Q: What does r2SCAN give for Li2CoGa8 [P4/mmm, no. 123]?
A: The net moment is 0.0 μB/atom.

Q: What does HSE06 give for C6H10Cl4CuN8 [P21/c]?
A: The theoretical band gap is 3.2 eV.

Q: What does HSE06 give for ordered CdSe0.25Te0.75 [Pm, no. 6] (-1.5% biaxial strain in the (001) plane, other dimensions held)?
A: The lowest optical phonon at the zone centre (negative if imaginary) is 27.40 cm⁻¹.

Q: What does PBEsol give for CsKNaSb [P-3m1, no. 164] (-1.5% uniaxial strain along [11-20])?
A: The lowest optical phonon at the zone centre (negative if imaginary) is 35.76 cm⁻¹.

Q: What does r2SCAN+rVV10 give for C19H15FeNO3 [P-1, no. 2]?
A: The mean Bader basin volume (N) is 7.0 Å³, the mean Bader basin volume (H) is 6.1 Å³, the mean Bader basin volume (Fe) is 10.3 Å³, the mean Bader basin volume (C) is 10.3 Å³ and the mean Bader basin volume (O) is 16.9 Å³.

Q: What does perturbation theory (r2SCAN) give for In2TeSe4 [I4/m]?
A: The electronic permittivity, as AMSET was given it is 9.0.

Task: estimate the r2SCAN shifted to the HSE06 gap result for LiAcNpO5 [C2/c, no. 15].
Answer: refractive index at 589 nm (at 10° from c) 1.95, refractive index at 589 nm (along b) 2.03 and refractive index at 589 nm (nearly perpendicular to the bc plane) 2.08

Task: estimate the r2SCAN+rVV10 result for a-Hf29.9Y4.1O66 (remark: a learned potential made the glass).
Answer: electronic dielectric constant 4.32 and static dielectric constant 18.9